{"formula": "F7 Nb1 Sr1", "sg": "P21/m, #11", "xc": "r²SCAN shifted to the HSE06 gap", "onset of direct absorption at 1 per μm [eV]": 6.99, "calculated onset above band gap [eV]": 0.11, "onset of direct absorption at 10 per μm [eV]": 7.55, "direct absorption at 589 nm [per μm]": 0.00, "efficiency of an ideal solar cell 0.5 μm thick by direct absorption [%]": 0.0}
{"formula": "WCo7", "sg": "P-6m2", "case": "at 300 K", "xc": "r2SCAN", "frequency below which heat is carried (50%) [cm-1]": 91, "frequency below which heat is carried (90%) [cm-1]": 209}
{"formula": "C1 Mn20 Si12", "sg": "P2/m, #10", "xc": "r2SCAN", "formation energy [eV per atom]": -0.36}
{"formula": "red bronze KMo3O9", "sg": "C2/m, #12", "case": "cell and ions relaxed in r2SCAN+U", "xc": "B3LYP", "calculated least direct gap [eV]": 1.37}
{"formula": "Ag1 Sr6 Zn5", "sg": "Cmmm, #65", "xc": "r2SCAN", "mean Bader basin volume (Sr) [Å³]": 22.0, "mean Bader basin volume (Ag) [Å³]": 38.6, "mean Bader basin volume (Zn) [Å³]": 36.3}
{"formula": "Ni2Pd9CdTe2", "sg": "P4/mmm", "xc": "r2SCAN", "shear modulus [GPa]": 44, "Young's modulus [GPa]": 119}
{"formula": "S1 Se1 Te4 Zr3", "sg": "P3m1, #156", "case": "biaxially strained by +1% in the (0001) plane", "xc": "r²SCAN+rVV10", "lowest optical phonon at the zone centre (negative if imaginary) [cm⁻¹]": 18.94}
{"formula": "Br8 Cs2 Hg1 Sn3", "sg": "R3m, #160", "xc": "r²SCAN+rVV10", "mean Bader basin volume (Cs) [Å³]": 40.6, "mean Bader basin volume (Hg) [Å³]": 47.5, "mean Bader basin volume (Sn) [Å³]": 23.7, "mean Bader basin volume (Br) [Å³]": 41.9}